Calculations on PtInGa in P6̄2m with r2SCAN yield a volume of 18.0 A^3/atom.
With PET-OMat-S (machine-learned potential), we obtain for Ag8Al in I4/mmm a volume of 17.5 A^3/atom.
Calculations on BaZrSnO₅ in Pnma with r2SCAN yield a volume of 13.8 A^3/atom.
Calculations on Cu2ZnSiTe3S in Cm with r2SCAN yield a volume of 24.2 A^3/atom.